DFT results

K2Cu(CO3)2 (Fdd2) by r²SCAN => effective density of valence states at 300 K 1.1e+21 per cm³, distance to the next valence band of its spin 0.00 eV, distance to the valence top of the other spin 0.26 eV
orthorhombic BaCsI3 (Pnma, No. 62) by diffusion Monte Carlo on cohesion (with LDA's fixed nodes) => cohesive energy by diffusion Monte Carlo 3.41 eV per atom